First-principles data

Within HSE06, Ca2HgNSb (P4/mmm) is found to have a conventional cell volume (Z = 1) of 108.9 Å³.
C16 Zr2Rh was studied in optB88-vdW, where its conventional cell volume (Z = 4) equals 239.3 Å³ and its volume per atom equals 19.94 Å³.